Computed values

According to r2SCAN, PdPtBe (space group P4/mmm) (element: Pd) has a mean screening shift of the Pd 3d5/2 core level of 0.49 eV.